Computed values

InTlSr2Br2Cl4 in P1
functional: HSE06
remark: doubtful: it includes the strain energy of another functional's geometry
E_mix (ref. Sr2TlInBr6 and Sr2TlInCl6, both R3): 1.403 meV per atom

PbAgTb in P63mc
functional: r2SCAN
reflectance at 450 nm: 49 %
reflectance at 550 nm: 55 %
reflectance at 633 nm: 58 %
reflectance at 650 nm: 58 %

Ga2La in P6/mmm, in the unit cell of CaGa2
functional: WC
theoretical band gap: 0.0 eV
expt.: unstrained Ga2La (P6/mmm): band gap 0 eV (a metal, no gap)

InTa3C2 in P63/mmc
functional: r2SCAN
density of states at the Fermi level: 0.11 per eV per atom

GaZr4C2Sb in P-6m2
functional: r2SCAN
unscreened Drude plasma frequency ħω_p: 4.09 eV
lowest principal unscreened plasma frequency: 2.39 eV
lowest plasmon energy: 18.23 eV
−ε1/ε2 at 633 nm: 0.19
solar energy absorption of an opaque layer: 43 %
visible light transmittance of a 10 nm film: 32 %

Ba2Sb2O5 in P21/c
functional: r2SCAN
remark: without LO-TO splitting
highest-frequency Γ mode without LO–TO splitting: 657 1/cm

Ag2Sr2TeSF2 in P4mm
functional: r2SCAN
formation energy relative to the convex hull: 44 meV per atom
E_coh per atom: 4.24 eV atom⁻¹
D_calc: 5.88 g cm⁻³
SOC-corrected formation energy: -2.199 eV atom⁻¹

Cu2PSe4 in I-42m
functional: r2SCAN
Tc using a Morel–Anderson pseudopotential μ* of 0.10: 2.0 K
Tc using a Morel–Anderson pseudopotential μ* of 0.16: 0.71 K

Ge in place of Ga at the interface of Al(001) on GaAs(001), ending in As, 1.56×10¹⁴ per cm²
functional: HSE06
remark: an idealized interface; the same calculation in r2SCAN failed its lab check on Si and Ge
electron Schottky barrier height: 0.17 eV
barrier height for hole injection from the contact: 1.18 eV

In2Tl4Se5 in Pna21
functional: HSE06+D3
theoretical band gap: 1.6 eV

InxGa1−xP (x = 0.625)/InxAl1−xP (x = 0.4375) heterostructure, strained to GaAs (001)
functional: HSE06 + SOC
CBO (In0.4375Al0.5625P relative to In0.625Ga0.375P): 0.0696 eV
VBO (In0.625Ga0.375P relative to In0.4375Al0.5625P): 0.362 eV
theoretical band gap Eg of In0.625Ga0.375P: 1.75 eV
theoretical band gap Eg of In0.4375Al0.5625P: 2.18 eV

GaLaO3 in I4/mcm, n-type conduction
functional: r2SCAN + SOC
maximum S²σ/τ at 600 K for abs(S) ≥ 100 μV/K: 11 ×10¹⁰ W/(m K² s)

Al3CuPd4 in P4/mmm
functional: PBEsol
frequency of the lowest Γ-point optical mode (negative values denote imaginary frequencies): 77.94 1/cm
phonon-limited basal-plane resistivity at 300 K: 7.820 uOhm cm
phonon-induced electrical resistivity in the c direction at 300 K: 9.216 uOhm cm
total EPC strength λ: 0.343
mean free path le of conduction electrons at 300 K: 14.60 nm

K3ScNp2Te6 in C2/m
functional: r2SCAN+rVV10
centre of gravity of the occupied Np 5f states with respect to the top of the valence band: -0.55 eV
n(Te 5s) per atom summed over filled states: 1.7
centre of gravity of the occupied Te 5s states with respect to the top of the valence band: -10.57 eV
n(Te 5p) per atom summed over filled states: 4.8
centre of gravity of the occupied Te 5p states with respect to the top of the valence band: -2.17 eV

Nb4FeMnO12 in P21
functional: r2SCAN+U
mean atomic volume: 12 Å³ per atom

MoSi2-type AlAu2, under biaxial strain of -1% in the (001) plane
functional: SOGGA
remark: without LO-TO splitting
highest-frequency Γ mode without LO–TO splitting: 222 1/cm

Pd3WTi4 in P4/mmm
functional: r2SCAN
L*: 78
colour parameter a*: 0.00
CIELAB b* (+ yellow, − blue): 8
CIE 1976 a,b chroma: 8

CdGePAs in R3m
functional: PET-OMAD-S (machine-learned potential)
remark: without LO-TO splitting
highest-frequency Γ mode without LO–TO splitting: 372 1/cm

Bi2CaO4 in R-3m, in the unit cell of SrBi2O4
functional: r2SCAN+rVV10
frequency of the lowest Γ-point optical mode (negative values denote imaginary frequencies): 45.34 1/cm

GaIr4Ba2Ge4 in Cmcm
functional: r2SCAN
mean atomic volume: 21 Å³ per atom

monoclinic dimethylarsinic acid (C2H7AsO2)
functional: r2SCAN+rVV10
hole effective mass mh* at 11° from [001]: 2.1 mₑ
mh* along b: 14 mₑ
hole effective mass at 11° from the a* axis: 22 mₑ

SnIn3La12 in P4/mmm
functional: r2SCAN
total spin mag. moment incl. SO coupling: 1.40 μB per formula unit

beta1-AlCu3
functional: optPBE-vdW
density of states within about 0.2 eV of the Fermi energy: 0.272 states/eV per atom
⟨vF⟩: 11.85 10⁵ m/s

2H β-GaSe, carriers: holes
functional: PBEsol, with HSE06's band energies
mobility of holes along the most favourable axis, computed using full matrix elements: 220 cm² V⁻¹ s⁻¹
μh (basal plane): 43 cm² V⁻¹ s⁻¹
c-axis hole mobility (tetragonal, trigonal or hexagonal crystal): 220 cm² V⁻¹ s⁻¹
hole weighted mobility μw (mobility × DOS mass^(3/2)): 56 cm² V⁻¹ s⁻¹
hole momentum relaxation time: 24 fs
magnitude of the thermoelectric power α for hole doping of 10¹⁸ cm⁻³ within that model: 400 μV K⁻¹